- orthorhombic barium metasilicate: DFT (r2SCAN) largest shear thickness coupling k2 1.0 %, largest clamped film e31f 0.35 C/m², largest harvesting figure 0.9 GPa
- LaCuZnP2 in P3m1: DFT (r2SCAN) largest shear thickness coupling k2 4.7 %, largest clamped film e31f 0.70 C/m², largest harvesting figure 2.1 GPa
- EuIr$_4$In$_2$Ge$_4$ in I-42m: PBEsol+U largest shear thickness coupling k2 0.4 %, largest clamped film e31f 0.35 C/m², largest harvesting figure 0.35 GPa
- Cu$_2$CrSe$_4$ in I-42m: r2SCAN+rVV10 and r2SCAN largest shear thickness coupling k2 0.7 %, largest clamped film e31f 0.11 C/m², largest harvesting figure 0.12 GPa
- Sr$_2$ZnZrS$_5$ in Cmc2$_1$: DFT (r2SCAN) largest shear thickness coupling k2 0.5 %, largest clamped film e31f 0.24 C/m², largest harvesting figure 0.4 GPa
- Sr$_2$SnSeS$_3$ in Ama2: r2SCAN+rVV10 and r2SCAN largest shear thickness coupling k2 17.4 %, largest clamped film e31f 0.72 C/m², largest harvesting figure 5.5 GPa
- Sr$_{14}$Sn$_3$As$_{12}$ in R3: r2SCAN+rVV10 and r2SCAN largest shear thickness coupling k2 1.5 %, largest clamped film e31f 0.23 C/m², largest harvesting figure 0.28 GPa
- BaGa$_2$O$_3$S in Imm2: DFT (r2SCAN) largest shear thickness coupling k2 1.3 %, largest clamped film e31f 0.41 C/m², largest harvesting figure 2.3 GPa
- Y$_2$MgS$_4$ in Cmc2$_1$: DFT (r2SCAN) largest shear thickness coupling k2 0.2 %, largest clamped film e31f 0.31 C/m², largest harvesting figure 0.62 GPa
- Mg2ZrSnO6 in R3: DFT (r2SCAN) largest shear thickness coupling k2 1.2 %, largest clamped film e31f 0.65 C/m², largest harvesting figure 3.3 GPa
- Sr$_2$MnZrS$_5$ in Cmc2$_1$: r2SCAN and PBEsol+U largest shear thickness coupling k2 3.5 %, largest clamped film e31f 0.36 C/m², largest harvesting figure 0.8 GPa
- MnGaMoO$_6$ in P4$_2$nm: r2SCAN+U and HSE06 largest shear thickness coupling k2 0.2 %, largest clamped film e31f 0.32 C/m², largest harvesting figure 0.42 GPa
- TaPtGa in F-43m: DFT (r2SCAN) largest shear thickness coupling k2 0.3 %, largest clamped film e31f 0.26 C/m², largest harvesting figure 0.33 GPa
- bismuth tantalate (BiTaO$_4$) in Pnc2: DFT (r2SCAN) largest shear thickness coupling k2 34.1 %, largest clamped film e31f 2.55 C/m², largest harvesting figure 15.8 GPa
- Zn3CoAl8O16 in P-4m2: r2SCAN+U and HSE06 largest shear thickness coupling k2 0.0 %, largest clamped film e31f 0.01 C/m², largest harvesting figure 0 GPa
- SrZnO2 in P3121: DFT (r2SCAN) largest shear thickness coupling k2 25.0 %, largest clamped film e31f 1.87 C/m², largest harvesting figure 24.4 GPa
- Ag3NbSe2S2 in Cmm2: r2SCAN+rVV10 and r2SCAN largest shear thickness coupling k2 0.9 %, largest clamped film e31f 0.09 C/m², largest harvesting figure 0.14 GPa
- ordered Mg$_{0.5}$Cd$_{0.5}$S in P-4m2: DFT (r2SCAN) largest shear thickness coupling k2 4.8 %, largest clamped film e31f 0.33 C/m², largest harvesting figure 1.6 GPa
- chalcopyrite ZnSiAs2 in I-42d: DFT (r2SCAN) largest shear thickness coupling k2 0.2 %, largest clamped film e31f 0.16 C/m², largest harvesting figure 0.2 GPa
- ZnS in P3m1: DFT (r2SCAN) largest shear thickness coupling k2 0.5 %, largest clamped film e31f 0.14 C/m², largest harvesting figure 0.3 GPa
- SmCOB (Ca$_4$SmO(BO$_3$)$_3$) in Cm: DFT (r2SCAN) largest shear thickness coupling k2 13.4 %, largest clamped film e31f 1.02 C/m², largest harvesting figure 9.1 GPa
- BaCu(PO4)F in P212121: r2SCAN and HSE06 largest shear thickness coupling k2 0.2 %, largest clamped film e31f 0.15 C/m², largest harvesting figure 0.25 GPa
- barium zincate (BaZnO$_2$) in P3$_1$21: DFT (r2SCAN) largest shear thickness coupling k2 12.6 %, largest clamped film e31f 1.15 C/m², largest harvesting figure 10.9 GPa
- CaNi$_3$(CO$_3$)$_4$ in R32: r2SCAN+U and HSE06 largest shear thickness coupling k2 5.0 %, largest clamped film e31f 0.68 C/m², largest harvesting figure 6.6 GPa
- Zr$_2$Ru$_3$Sb$_2$ in R3m: DFT (r2SCAN) largest shear thickness coupling k2 0.3 %, largest clamped film e31f 0.48 C/m², largest harvesting figure 0.57 GPa
- CaAsP in C2: DFT (r2SCAN) largest shear thickness coupling k2 0.4 %, largest clamped film e31f 0.22 C/m², largest harvesting figure 0.28 GPa
- ordered Ga$_{0.25}$Al$_{0.75}$N in Pmn2$_1$: DFT (r2SCAN) largest shear thickness coupling k2 4.3 %, largest clamped film e31f 0.85 C/m², largest harvesting figure 8.3 GPa